## Ag3BO3 (R32)
r2SCAN meta-GGA results
calculated density: 6.79 g/cm3
energy above the convex hull of competing phases: 58 meV per atom
cohesive energy per atom: 4.30 eV per atom
DOS at EF: 0.14 per eV per atom

## monoclinic Ca1 Nb2 O8 Th1 (C2)
r2SCAN with independent particles and HSE06's gap, at 589 nm results
real refractive index (589 nm): 2.13

## Cs2RbKBr4 (R-3m)
r2SCAN meta-GGA results
mean atomic volume: 43.6 Å³ per atom

## monoclinic Fe1 Na2 O4 V1 (P2/m)
r2SCAN+U results
calculated density: 4.28 g/cm3
energy above the convex hull of competing phases: 23 meV per atom